Simulation summary

F6 O4 Sn1 Zr3 (Fm-3m, #225) by DFT-r2SCAN (remark: has imaginary modes) -> most imaginary phonon frequency -87 cm-1, highest phonon frequency 669 cm-1
CaAgAlF6 (P-31c) by DFT-r2SCAN (remark: has imaginary modes) -> most imaginary phonon frequency -29 cm-1, highest phonon frequency 663 cm-1, highest longitudinal phonon frequency at gamma 663 cm-1
Se4 Sn3 Sr1 (Cmmm, #65) by r2SCAN+rVV10 (remark: has imaginary modes) -> most imaginary phonon frequency -68 cm-1